DFT results

gamma′-trinickel aluminide / vdW-DF2 / magnetic moment per formula unit 0.65 μB
cobalt antimonate (CoSb₂O₆) (P4₂/mnm, No. 136) / DFT (r2SCAN) / magnetic moment 0.00 μB/formula unit
PbTaS2 (P63/mmc) / r²SCAN+rVV10 / magnetic moment 0.00 μB per formula unit
CsFe2PdBr8 (P1) / r²SCAN+U+rVV10 / net magnetic moment 7.00 μB/formula unit
FeCoSi (P-3m1, No. 164) / DFT-PBEsol / magnetic moment per formula unit 2.75 μB
AgHgGaSe₃ (C222₁, No. 20) / r²SCAN+rVV10 / total magnetic moment 0.00 μB per formula unit
EuGeN₂ (P3m1, No. 156) / DFT (r2SCAN) (remark: another spin order may be lower) / magnetic moment 6.72 μB/formula unit
calcium iron hydride (Ca₂FeH₆) (Fm-3m, No. 225) / DFT (r2SCAN) / total magnetic moment 0.00 μB/formula unit
TiFeAs (P4/nmm, No. 129) / DFT (r2SCAN) / total magnetic moment per formula unit 0.00 μB
Fe₆BGe₂ (P-62m, No. 189) / PBEsol+SOC / total spin moment 12.48 μB per formula unit
Cs₂SrPu₃O₁₂ (R-3m, No. 166) / DFT (r2SCAN) / net moment per formula unit 0.00 μB
TiTa₃S₆ (P6₃/mcm, No. 193) / rev-vdW-DF2 (remark: the magnetic order is undecided) / net magnetic moment 1.02 μB/formula unit
ZnFeP2O7 (P1) / hybrid DFT (HSE06) (remark: another spin order may be lower) / total magnetic moment 4.00 μB/formula unit
Ti₂V₄O₉ (P-3c1, No. 165) / r²SCAN+rVV10 / net magnetic moment 0.00 μB per formula unit
La₂YI₃ (P6₃22, No. 182) / r²SCAN+rVV10 / net magnetic moment 0.00 μB per formula unit
CoV₂S₆ (C2/m, No. 12) / HISS (remark: other calculations of this phase find no net moment) / total spin moment 1.02 μB/formula unit